At the mBEEF level, Hf6N6TeS2 (P-31m, No. 162) shows a unit-cell volume of 220.9 Å³ and a number of formula units Z of 1. At the SevenNet-l3i5 (machine-learned potential) level, SrZn3In (I4mm) shows a unit-cell volume (Z = 2) of 230.3 Å³.